Computed values

half-Heusler LuPdBi
functional: r2SCAN
unit-cell volume (12 atoms): 289.4 Å³
volume per atom: 24.12 Å³

Sc5Ru4Ga in P4/mmm, #123
functional: PBEsol
unit-cell volume (Z = 1): 164.0 Å³

spinel CdCr2S4 in Fd-3m, #227
functional: LAK
unit-cell volume: 1133 Å³
number of formula units Z: 8
volume per atom: 20.23 Å³

ScSbSe2Te in R3m, #160
functional: PBE+D3(BJ)
unit-cell volume (hexagonal axes): 790.3 Å³
number of formula units Z: 6